Zn3BeSe4 (P-43m), Al on Zn's site, in the growth that favours it most; r²SCAN with HSE06 band edges (remark: further charges may be stable); formation energy with Fermi level at valence band top (charge +1) -1.55 eV; formation energy with Fermi level at valence band top (charge -1) 4.36 eV; formation energy with Fermi level at valence band top (charge -2) 8.09 eV
sodium metathioborate (R-3c), sulfur-site fluorine (F<sub>S</sub>), crystallographic site 18e at (0.24, 0, 0.25), synthesis conditions most favoring the defect; r²SCAN with HSE06 band edges; formation energy with Fermi level at valence band top (charge +1) -0.52 eV; formation energy with Fermi level at valence band top (charge 0) 2.00 eV; formation energy with Fermi level at valence band top (charge -1) 5.45 eV
1T-tin diselenide, tin-site gallium (Ga<sub>Sn</sub>), in the growth environment that most promotes this defect; r²SCAN+rVV10 with HSE06 band edges; formation energy with Fermi level at valence band top (charge +1) 0.86 eV; formation energy with Fermi level at valence band top (charge 0) 1.12 eV; formation energy with Fermi level at valence band top (charge -1) 1.64 eV
calcium indate (Fd-3m), interstitial calcium (Ca<sub>i</sub>), in the growth environment that most promotes this defect; r²SCAN with HSE06 band edges (remark: further charges may be stable); formation energy with Fermi level at valence band top (charge +2) -3.50 eV; formation energy with Fermi level at valence band top (charge +1) -0.14 eV; formation energy with Fermi level at valence band top (charge 0) 3.37 eV
Cu2ZnSiS4 (Pmn21), Al on Si's site, in the growth that favours it most; r²SCAN with HSE06 band edges; formation energy with Fermi level at valence band top (charge 0) 1.02 eV; formation energy with Fermi level at valence band top (charge -1) 1.18 eV
Cd<sub>2</sub>(SO<sub>4</sub>)(OH)<sub>2</sub> (C2/c), interstitial hydrogen (H<sub>i</sub>), in the growth environment that most promotes this defect; r²SCAN with HSE06 band edges; formation energy with Fermi level at valence band top (charge +1) -1.64 eV; formation energy with Fermi level at valence band top (charge -1) 5.77 eV
2H-tungsten disulfide, tungsten-site zirconium (Zr<sub>W</sub>), in the growth environment that most promotes this defect; r²SCAN+rVV10 with HSE06 band edges (remark: further charges may be stable); formation energy with Fermi level at valence band top (charge +1) 2.46 eV; formation energy with Fermi level at valence band top (charge 0) 1.59 eV; formation energy with Fermi level at valence band top (charge -1) 1.92 eV; formation energy with Fermi level at valence band top (charge -2) 2.73 eV
tetragonal strontium titanate (I4/mcm), titanium vacancy (V<sub>Ti</sub>), in the growth environment that most promotes this defect; r²SCAN with HSE06 band edges (remark: further charges may be stable; By its imaginary polar vibration the perfect crystal would distort at 0 K, and these numbers are for the undistorted form); formation energy with Fermi level at valence band top (charge +2) 3.40 eV; formation energy with Fermi level at valence band top (charge +1) 4.31 eV; formation energy with Fermi level at valence band top (charge 0) 5.44 eV; formation energy with Fermi level at valence band top (charge -1) 6.77 eV; formation energy with Fermi level at valence band top (charge -2) 8.50 eV; formation energy with Fermi level at valence band top (charge -4) 9.64 eV
1:2 ordered perovskite barium magnesium tantalate, magnesium-site iron (Fe<sub>Mg</sub>), in the growth environment that most promotes this defect; r²SCAN with HSE06 band edges (remark: further charges may be stable); formation energy with Fermi level at valence band top (charge -2) 9.50 eV
iridium diphosphide (P2<sub>1</sub>/c), phosphorus-site germanium (Ge<sub>P</sub>), crystallographic site 4e at (0.34, 0.62, 0.13), synthesis conditions most favoring the defect; r²SCAN with HSE06 band edges; formation energy with Fermi level at valence band top (charge 0) 0.99 eV; formation energy with Fermi level at valence band top (charge -1) 1.00 eV
SrCuSF (P4/nmm), Cl on S's site, in the growth that favours it most; r²SCAN with HSE06 band edges; formation energy with Fermi level at valence band top (charge +1) 0.45 eV; formation energy with Fermi level at valence band top (charge 0) 3.03 eV; formation energy with Fermi level at valence band top (charge -1) 4.91 eV
Sr<sub>2</sub>ZnP<sub>2</sub> (Ibam), zinc-site aluminum (Al<sub>Zn</sub>), in the growth environment that most promotes this defect; r²SCAN+rVV10 with HSE06 band edges; formation energy with Fermi level at valence band top (charge +1) -0.60 eV; formation energy with Fermi level at valence band top (charge 0) 0.77 eV
Ag2BeGeSe4 (I-4), Be on Ge's site, in the growth that favours it most; r²SCAN with HSE06 band edges (remark: further charges may be stable); formation energy with Fermi level at valence band top (charge +2) 2.39 eV; formation energy with Fermi level at valence band top (charge +1) 1.93 eV; formation energy with Fermi level at valence band top (charge 0) 1.80 eV; formation energy with Fermi level at valence band top (charge -2) 2.65 eV
ordered Mg<sub>0.5</sub>Cd<sub>0.5</sub>Te (Pmc2<sub>1</sub>), tellurium vacancy (V<sub>Te</sub>), lattice site 2a (0 0.16 0.63), growth environment most favourable for its incorporation; r²SCAN+rVV10 with HSE06 band edges (remark: further charges may be stable); formation energy with Fermi level at valence band top (charge +2) 0.02 eV; formation energy with Fermi level at valence band top (charge +1) 1.42 eV; formation energy with Fermi level at valence band top (charge 0) 2.14 eV; formation energy with Fermi level at valence band top (charge -1) 4.31 eV; formation energy with Fermi level at valence band top (charge -2) 6.40 eV; formation energy with Fermi level at valence band top (charge -3) 9.71 eV
ScOCl (Pmmn), N on O's site, in the growth that favours it most; r²SCAN+rVV10 with HSE06 band edges; formation energy with Fermi level at valence band top (charge +1) 1.37 eV; formation energy with Fermi level at valence band top (charge 0) 2.44 eV; formation energy with Fermi level at valence band top (charge -1) 4.21 eV
titanite (calcium titanium silicate) (C2/c), silicon-site phosphorus (P<sub>Si</sub>), in the growth environment that most promotes this defect; r²SCAN with HSE06 band edges (remark: further charges may be stable); formation energy with Fermi level at valence band top (charge +1) -3.84 eV; formation energy with Fermi level at valence band top (charge 0) 0.06 eV
copper germanium selenide (Cc), germanium-site antimony (Sb<sub>Ge</sub>), in the growth environment that most promotes this defect; r²SCAN with HSE06 band edges (remark: further charges may be stable); formation energy with Fermi level at valence band top (charge -1) 1.59 eV
Ra2In2O5 (Ima2), Cl on O's site, site 8c at 0.14 0.05 0.48, in the growth that favours it most; r²SCAN with HSE06 band edges; formation energy with Fermi level at valence band top (charge 0) 1.66 eV; formation energy with Fermi level at valence band top (charge -1) 3.96 eV
ordered Mg<sub>0.25</sub>Hg<sub>0.75</sub>Se (P-43m), hydrogen interstitial (H<sub>i</sub>), in the growth environment that most promotes this defect; r²SCAN+rVV10 with HSE06 band edges; formation energy with Fermi level at valence band top (charge +1) 0.45 eV; formation energy with Fermi level at valence band top (charge 0) 1.21 eV
Al<sub>2</sub>GeSe (I-42d), germanium-site boron (B<sub>Ge</sub>), in the growth environment that most promotes this defect; r²SCAN with HSE06 band edges; formation energy with Fermi level at valence band top (charge 0) 1.80 eV; formation energy with Fermi level at valence band top (charge -1) 1.85 eV
Y3InO6 (R-3), Cl on O's site, site 18f at 0.03 0.21 0.4, in the growth that favours it most; r²SCAN with HSE06 band edges; formation energy with Fermi level at valence band top (charge +1) -1.47 eV; formation energy with Fermi level at valence band top (charge -1) 7.29 eV
YAl7N8 (Cm), Si on Al's site, site 4b at 0.25 0.26 0.51, in the growth that favours it most; r²SCAN with HSE06 band edges (remark: further charges may be stable); formation energy with Fermi level at valence band top (charge +1) -2.70 eV; formation energy with Fermi level at valence band top (charge -1) 6.73 eV; formation energy with Fermi level at valence band top (charge -2) 11.65 eV
BaTi2O5 (Pnma), Fe on Ti's site, site 4c at 0.27 0.25 0.9, in the growth that favours it most; r²SCAN with HSE06 band edges; formation energy with Fermi level at valence band top (charge 0) 0.95 eV; formation energy with Fermi level at valence band top (charge -1) 3.19 eV; formation energy with Fermi level at valence band top (charge -2) 7.24 eV
Ga<sub>4</sub>SnO<sub>7</sub> (Pmn2<sub>1</sub>), hydrogen interstitial (H<sub>i</sub>), in the growth environment that most promotes this defect; r²SCAN with HSE06 band edges; formation energy with Fermi level at valence band top (charge +1) -1.50 eV; formation energy with Fermi level at valence band top (charge -1) 4.60 eV
Ba<sub>2</sub>TeSe<sub>2</sub> (I4/mmm), selenium vacancy (V<sub>Se</sub>), in the growth environment that most promotes this defect; r²SCAN+rVV10 with HSE06 band edges (remark: further charges may be stable); formation energy with Fermi level at valence band top (charge +2) 0.83 eV; formation energy with Fermi level at valence band top (charge +1) 1.03 eV; formation energy with Fermi level at valence band top (charge 0) 1.15 eV
AgCuHgSiS<sub>4</sub> (I-4), hydrogen interstitial (H<sub>i</sub>), in the growth environment that most promotes this defect; r²SCAN with HSE06 band edges (remark: further charges may be stable); formation energy with Fermi level at valence band top (charge +1) 0.44 eV; formation energy with Fermi level at valence band top (charge -1) 3.14 eV
Au₂(Se₂O₅)(SeO₃)₂ (C2/c), Sm at the Au position, 4c site (0.25, 0.25, 0), in equilibrium with the host's decomposition products; r²SCAN with HSE06 band edges; formation energy with Fermi level at valence band top (charge +1) 0.40 eV; formation energy with Fermi level at valence band top (charge 0) 1.02 eV
calcium fluoride (Pnma), lithium interstitial (Li<sub>i</sub>), in the growth environment that most promotes this defect; r²SCAN with HSE06 band edges (remark: further charges may be stable); formation energy with Fermi level at valence band top (charge +1) -5.84 eV; formation energy with Fermi level at valence band top (charge -1) 13.22 eV
KAu(IO<sub>3</sub>)<sub>4</sub> (C2), oxygen-site fluorine (F<sub>O</sub>), Wyckoff position 4c at (0.03, 0.43, 0.2), chemical potentials set by the host's decomposition phases; r²SCAN with HSE06 band edges (remark: further charges may be stable); formation energy with Fermi level at valence band top (charge +1) -1.52 eV
half-Heusler YNiSb, antimony-site oxygen (O<sub>Sb</sub>), in the growth environment that most promotes this defect; r²SCAN with HSE06 band edges; formation energy with Fermi level at valence band top (charge +1) 4.38 eV; formation energy with Fermi level at valence band top (charge 0) 4.49 eV
BaTeS3 (Pnma), La on Ba's site, in the growth that favours it most; r²SCAN+rVV10 with HSE06 band edges (remark: further charges may be stable); formation energy with Fermi level at valence band top (charge +1) -0.43 eV; formation energy with Fermi level at valence band top (charge -1) 3.15 eV
BaPt2P3 (P21/c), Ge on P's site, site 4e at 0.28 0.62 0.58, in the growth that favours it most; r²SCAN with HSE06 band edges (remark: further charges may be stable); formation energy with Fermi level at valence band top (charge +1) 0.35 eV; formation energy with Fermi level at valence band top (charge -1) 0.95 eV